Ba3Au2Zn2As4 in P-3m1 / BLYP / conventional cell volume (Z = 1): 313.3 Å³ / volume per atom: 28.48 Å³
indium copper oxide (In2CuO4) in I4/mmm, no. 139 / TM / unit cell volume: 162.0 Å³ / number of formula units Z: 2 / volume per atom: 11.57 Å³
RbRhIrSb2 in I-4m2 / r2SCAN+rVV10 / cell volume V: 258.4 Å³ / number of formula units Z: 2
Y2AgAu in Fm-3m / r²SCAN / conventional cell volume: 373.4 Å³ / number of atoms in the cell: 16